Calculated properties

Crystal  Symmetry  Theory  Result
LiCrAsO  Pmma  r²SCAN  cell volume V (8 atoms) 113.2 Å³
SrSi (strontium silicide)  P2_12_12_1  r²SCAN  unit cell volume (16 atoms) 440.6 Å³
Mo2CoB2 (molybdenum cobalt boride)  Immm  r²SCAN  cell volume (10 atoms) 101.3 Å³
MgBe2MoO6 (magnesium beryllium molybdenum oxide)  R-3  r2SCAN+rVV10  unit cell volume (hexagonal axes) 280.8 Å³; number of formula units Z 3
MgPd2Ag intermetallic  Fm-3m  AM05  cell volume (Z = 4) 250.3 Å³
Ba2V3O9·H2O  Cm  r2SCAN+U  unit cell volume 466.8 Å³; number of formula units Z 2; volume per atom 13.73 Å³
Al3B2P5  Imm2  GGA-PBE  unit cell volume (20 atoms) 337.6 Å³; volume per atom 16.88 Å³
Zr3Sc3Ru2Au4 intermetallic  I4/mmm  HISS  conventional cell volume 448.6 Å³; number of formula units Z 2
TiRhCl6  C2  PBE+D3(BJ)  conventional cell volume (Z = 2) 352.1 Å³
YPt2Sn intermetallic  P6_3/mmc  rMS-RPBEl  cell volume V (Z = 2) 160.5 Å³; volume per atom 20.07 Å³
Ti3W2O10 (titanium tungsten oxide)  P2_1/c  r2SCAN+U  unit cell volume (30 atoms) 328.5 Å³
GaAs (gallium arsenide)  P6_3/mmc  GGA-PBE  volume of the conventional unit cell (Z = 2) 79.42 Å³
ScHfRuCo intermetallic  P4mm  SevenNet-l3i5 (machine-learned potential)  volume of the unit cell (4 atoms) 65.28 Å³; volume per atom 16.32 Å³
RbNaPb2Sb2 (rubidium sodium lead antimonide)  P3m1  HSE  cell volume (6 atoms) 221.4 Å³
SnCd2Te3 (tin cadmium telluride)  Pmn2_1  HSE  conventional cell volume 472.8 Å³; number of formula units Z 2
CsCdAlP2 (cesium cadmium aluminum phosphide)  C2/m  HSE  unit cell volume 567.3 Å³; number of atoms in the cell 20
KNaZn2P2 (potassium sodium zinc phosphide)  P4mm  AM05  unit cell volume (6 atoms) 125.6 Å³
Al4SnSiO10  Amm2  r²SCAN  volume of the conventional unit cell 322.0 Å³; number of atoms in the cell 32
Ga2AsSb  Pmm2  r²SCAN  unit cell volume 308.2 Å³; number of formula units Z 3
chalcopyrite ZnGeAs2  -  BLYP  unit cell volume (16 atoms) 408.2 Å³
Nd4Zn12PbSnGe4  Pmm2  r²SCAN  cell volume V (22 atoms) 431.0 Å³
Ca7Ta16TeO48  Cm  r2SCANh  unit cell volume (Z = 2) 1866 Å³
Ir2AuZn3 intermetallic  P4/mmm  r²SCAN  conventional cell volume (Z = 1) 85.00 Å³
TiFePdSi2 (titanium iron palladium silicide)  I-4m2  PET-OMat-S (machine-learned potential)  unit cell volume 142.1 Å³; number of formula units Z 2